First-principles data

crystal; symmetry; functional; volume [Å³/atom]
rhombohedral GdI3; R-3, no. 148; r2SCAN+rVV10; 43.0